| formula | space group | functional | Néel temperature in the mean-field approximation from a fit to the energies of magnetic configurations [K] |
|---|---|---|---|
| TlFeCl3 | Cmmm | r2SCAN+U+rVV10 fit to orders, mean field | 251 |